{"compound": "WGa", "space_group": "#63", "method": "HSE", "cell volume V [Å³]": 121.2, "number of atoms in the cell": 8}
{"compound": "hexagonal chromium monohydride", "space_group": "#194", "method": "HSEsol", "cell volume V [Å³]": 33.64, "number of atoms in the cell": 4, "volume per atom [Å³]": 8.410}
{"compound": "CsCl-type ScAs", "space_group": "Pm-3m", "method": "rSCAN", "cell volume V (Z = 1) [Å³]": 38.58, "volume per atom [Å³]": 19.29}
{"compound": "Au2CuIn", "space_group": "#187", "method": "PET-OMAD-S (machine-learned potential)", "cell volume V (4 atoms) [Å³]": 68.13}
{"compound": "CdAlBiTe", "space_group": "#160", "method": "r²SCAN", "cell volume V (hexagonal axes, 12 atoms) [Å³]": 401.9}
{"compound": "SnTeO4F2", "space_group": "#113", "method": "r²SCAN+rVV10", "cell volume V [Å³]": 197.0, "number of atoms in the cell": 16, "volume per atom [Å³]": 12.31}
{"compound": "vanadium(III) chloride", "space_group": "#148", "method": "r²SCAN-L", "cell volume V (hexagonal axes, 24 atoms) [Å³]": 560.2}
{"compound": "cubic cobalt(II) oxide", "space_group": "#225", "method": "r²SCAN+U", "cell volume V (Z = 4) [Å³]": 77.36}